SevenNet-0+D3(BJ) (machine-learned potential) predicts that 4H-SiC in P63mc has a conventional cell volume of 82.17 Å³ and a number of formula units Z of 4.
SevenNet-l3i5 (machine-learned potential) gives cubic double perovskite strontium chromium rhenium oxide a conventional cell volume (Z = 4) of 498.5 Å³.